Q: What does r2SCAN+rVV10 give for In(HF)(HF₂)F₂(001) surface (space group #2)?
A: The E_vac − E_VBM (semilocal DFT) is 10.57 eV and the surface EA (semi-local DFT) is 4.79 eV.

Q: What does r2SCAN+rVV10 give for Cs₅AsSe₄(001) surface (space group #4)?
A: The E_vac − E_VBM (semilocal DFT) is 2.73 eV and the surface EA (semi-local DFT) is 0.88 eV.